DFT results

## cubic Ba1 O3 Ta1 [Pm-3m]
GGA-PBEsol results
volume of the conventional unit cell (5 atoms): 67.94 Å³

## chalcopyrite AgAlS2
r²SCAN results
volume of the conventional unit cell (16 atoms): 339.0 Å³